{"formula": "Ga₂MgY₂", "sg": "P4/mbm", "xc": "PBEsol", "total magnetic moment per formula unit [μB]": 0.00}